First-principles data

formula  symmetry  method  intrinsic electron or hole concentration at 300 K [per cm³]  intrinsic electron or hole concentration at 600 K [per cm³]  intrinsic electron or hole concentration at 900 K [per cm³]
Cu2BeGeTe4  I-4, No. 82  HSE06+SOC  3.4e+14  1.7e+17  2.1e+18